Compound	Symmetry	experiment	Method	me* [m0]
GeS	P4/nmm	-	r2SCAN+rVV10	0.22
tetragonal Ru2Si3	P-4c2	Ru2Si3 (orthorhombic, Pbcn): electron mass = 3.9 m_e (derived from temperature dependence of transport, Hall mobility and Seebeck)	DFT-r2SCAN	1.40